Computed values

[r²SCAN] B6O (hexaboron monoxide) [No. 63] (remark: without LO-TO splitting): highest-frequency Γ mode without LO–TO splitting = 1152 cm^-1
[r²SCAN with HSE06 band edges] Mg2CdZnS4 [No. 121], Al_Mg center, in the growth limit that most favours this defect: E_form at the VBM (q = +1) = -2.26 eV, E_form at the VBM (q = 0) = 1.14 eV, E_form at the VBM (q = -1) = 5.35 eV
[r²SCAN] CaLa2Ag3 [No. 123]: 5d-projected electron count per La site in the occupied bands = 2.4, occupied La 5d band centre relative to EF = -1.70 eV, 4f-projected electron count per La site in the occupied bands = 0.1, occupied La 4f band centre relative to EF = -1.53 eV, 4d-projected electron count per Ag site in the occupied bands = 9.8, occupied Ag 4d band centre relative to EF = -5.02 eV
[PBEsol+DMFT] TiIn6 [No. 225]: largest long-lived d-shell local moment in the paramagnetic state = 0.314 Bohr magnetons, largest equal-time local magnetic moment of any d shell = 1.730 Bohr magnetons, m*/m_band = 1.125
[r²SCAN] ZrNi2Si2 [No. 139], at 10 GPa: wavenumber of the lowest-lying optical phonon at the Brillouin zone centre (negative if imaginary) = 188.7 cm^-1
[HSE] GaAs (gallium(III) arsenide), In_Ga-V_Ga associate (remark: In_Ga–v_Ga can rearrange into a lower defect; another spin is within 0.1 eV): net spin moment at charge 0 = 3 Bohr magnetons, net spin moment at charge -1 = 2 Bohr magnetons
[HSE] tetragonal scheelite bismuth orthovanadate, vanadium interstitial: (0/+2) thermodynamic transition level above the valence band edge = 2.25 eV, (0/+2) thermodynamic transition level below the conduction band edge = 1.04 eV
[r²SCAN] TiMnRuSi [No. 216], 99Ru Mössbauer parameters: isomeric shift of ruthenium referred to Ru metal = -0.23 mm/s, EFG asymmetry parameter η at the Ru site = 0.00
[PET-OMat-S (machine-learned potential)] Rb2MnCl4Br2 [No. 139], at the lattice parameters of K2MnCl4Br2: wavenumber of the lowest-lying optical phonon at the Brillouin zone centre (negative if imaginary) = 30.30 cm^-1
[r²SCAN+rVV10] Ba3MgTe2S3 [Imm2]: ΔHf = -1.8 eV/atom
[r²SCAN+rVV10] FrAuSiS3 [No. 12]: average Fr vibrational frequency ωav = 40 cm^-1, average Au vibrational frequency ωav = 74 cm^-1, average Si vibrational frequency ωav = 387 cm^-1, average S vibrational frequency ωav = 262 cm^-1
[r²SCAN+rVV10 shifted to the HSE06 gap] BaNdAuSe2S [No. 63]: refractive index extrapolated to infinite wavelength = 2.68, high-frequency relative permittivity = 7.19, 589 nm refractive index = 2.96, static electronic birefringence = 0.055, optical anisotropy Δn (589 nm) = 0.090, direct-transition absorption onset at α = 1 × 10⁴ cm⁻¹ = 2.38 eV
[r²SCAN+rVV10 shifted to the HSE06 gap] Rb2HgPaCl6 [R3]: no(589 nm) = 1.61, index of refraction along c at a wavelength of 589 nm = 1.62
[r²SCAN] Ti5SiSb2 [No. 140]: interband ε2 at 0.5 eV = 61, interband ε2 at 0.75 eV = 48, interband ε2 at 1 eV = 34, interband ε2 at 1.25 eV = 26, interband ε2 at 1.5 eV = 22, interband ε2 at 2 eV = 14
[r²SCAN+rVV10] Se2Br [No. 12]: nearest-neighbour spacing d(Se–Se) = 2.44 angstrom, NN Se–Br separation = 2.73 angstrom
[LDA] Pb3Sb8 [No. 166]: elastic shear modulus = 28 GPa, modulus of elasticity = 70 GPa
[r²SCAN] La4AgGeO [Cmcm]: Fermi-level density of states = 0.63 per eV per atom
[r²SCAN] interfacial indium impurity on germanium lattice sites, TiGe2(010) on Ge(001), incorporated dose: 1.24x10^14 at/cm2 (remark: the Fermi level reaches a band edge; an idealized interface; this method failed its lab check): change in n-type Schottky barrier height (doped − undoped) = 0.06 eV
[r²SCAN] Ca2MgZn3Si4 [No. 115]: cell volume per atom = 19 Å³ per atom
[r²SCAN with spin–orbit coupling] Hf3Pt4Bi2Sb2 [No. 121] (remark: The undoped crystal's own electrons and holes change the coefficient by 10 μV/K or more up to 10¹⁸ per cm³ at 600 K and up to 10¹⁹ at 900 K, and the second set's often at heavier doping and lower temperature too. Those values, of which some even have their sign reversed, hang on the gap, and on giving electrons and holes the same relaxation time. HSE06 gives these bands a gap of 0.71 eV): Seebeck coefficient at zero doping and T = 300 K = -190 uV/K, Seebeck coefficient at zero doping and T = 600 K = -116 uV/K, Seebeck coefficient at zero doping and T = 900 K = -86 uV/K
[r²SCAN] CuMg4O5 [No. 12]: theoretical Eg = 1.1 eV
[r²SCAN+U] MgW9O24 [R3]: elastic shear modulus = 22 GPa, modulus of elasticity = 58 GPa
[HSE] Sc2(SeO3)2(SeO4) [No. 14]: theoretical Eg = 5.7 eV
[MACE-MPA-0 (machine-learned potential)] VRu2Zn [No. 123]: bulk modulus B0 = 228 GPa